First-principles data

compound	symmetry	method	result
K3As7	P1, no. 1	r2SCAN+rVV10	conventional cell volume (10 atoms) 325.4 Å³; volume per atom 32.54 Å³
In2AlGaAs2Sb2	Pm, no. 6	PET-OMat-S (machine-learned potential)	cell volume 237.8 Å³; number of formula units Z 1; volume per atom 29.72 Å³